Simulation summary

compound; space group; functional; volume of the conventional unit cell [Å³]; number of formula units Z
orthorhombic Ba6Mg2MnHfMo2O18; Immm; r²SCAN; 797.4; 2